Computed values

According to RPBE, the (10-10) surface of FeCo5Ge3 [P63/mcm] has a C adsorption energy (RPBE) of 2.36 eV.

At the RPBE level, IrSn2Si(100) [P2_1/c, #14] (slab: large) shows a C adsorption energy (RPBE) of 4.11 eV, a RPBE adsorption energy of CH3 of 0.84 eV and a RPBE adsorption energy of C relative to that of CH3 of 3.27 eV.

According to RPBE, B2 nickel beryllide(110) has a C adsorption energy (RPBE) of 2.17 eV, an O adsorption energy (RPBE) of -1.10 eV and a carbon adsorption energy minus oxygen adsorption energy calculated with the RPBE functional of 3.26 eV.